DFT results

tetragonal Hf₄InRu₅(001) surface (P4/mmm, no. 123) by r²SCAN → work function 4.3 eV
rhombohedral Al₄Pt₂Rh(10-11) surface (R-3m, no. 166), film thickness 10.8 Å by HSE06 → work function 4.0 eV
orthorhombic AuCaSi(101) surface (Imm2, no. 44), top layer a half layer of Ca, then Ca and 2 Si by r²SCAN → work function 2.3 eV
orthorhombic B₄MoPu(010) surface (Pbam, no. 55), top layer 2 B, then Pu by r²SCAN → work function 3.8 eV
hexagonal Ge₃Pr₂Zn₆(10-10) surface (P-62m, no. 189), top layer Ge, then Pr by r²SCAN → work function 3.4 eV
Zr2In (C2/m), (001) surface, 20.7 Å film by r²SCAN+rVV10 → work function 3.7 eV
monoclinic Ca₄MgRh(001) surface (C2/c, no. 15), top layer Ca, then Ca and MgRh by r²SCAN → work function 2.8 eV
orthorhombic CoFe₇(013) surface (Immm, no. 71), top layer Fe, then Fe, Fe, Fe and Co by r²SCAN → work function 3.8 eV
orthorhombic Au₅Cu₆Zn(001) surface (Immm, no. 71), film thickness 5.9 Å by vdW-DF2 (remark: doubtful) → work function 5.3 eV
trigonal MgSb₂Zr(10-10) surface (P-3m1, no. 164), film thickness 14.1 Å by r²SCAN → work function 4.8 eV
orthorhombic BaIn₄Ir(101) surface (Pmma, no. 51), top layer In, then Ba by r²SCAN → work function 3.5 eV
tetragonal PtTaZn₂(110) surface (P4mm, no. 99), film thickness 8.0 Å by PBEsol → work function 4.6 eV
cubic AuInZr(311) surface (F-43m, no. 216), top layer a half layer of Au, then In by r²SCAN → work function 4.1 eV
tetragonal In₅LaPd(102) surface (P4/mmm, no. 123) by r²SCAN+rVV10 → work function 3.9 eV
orthorhombic Cu₃PS₂Se₂(100) surface (Pmn2₁, no. 31), top layer CuPSe₂, then S by r²SCAN → work function 5.6 eV
monoclinic AsSc₃Se₂(010) surface (C2/m, no. 12), film thickness 17.2 Å by r²SCAN → work function 3.4 eV